Simulation summary

## Hf6Co16Ga7 (Fm-3m)
r2SCAN results
unit cell volume (Z = 4): 1553 Å³